When Bi3AlS6 [P2_1/m, No. 11] (temperature: 600, bands: hse06, carriers: holes, doping: 19) is calculated with AMSET without the carriers' screening of phonons (r2SCAN's bands fitted to HSE06's, with spin-orbit coupling), the μ_h (AMSET, 600 K) is 2 cm² V⁻¹ s⁻¹, the AMSET-calculated p-type mobility at 600 K along the axis with the second-highest mobility is 3 cm² V⁻¹ s⁻¹, the fraction of hole scattering due to polar phonons in the pure crystal at 600 K is 90 %, the polar optical phonon scattering rate of holes in the pure crystal at 600 K is 472.3 per ps, the μ_p from AMSET at 600 K and 10¹⁹ holes/cm³ is 2 cm² V⁻¹ s⁻¹ and the AMSET electrical conductivity at 600 K for a hole concentration of 10¹⁹ cm⁻³ is 3 S/cm.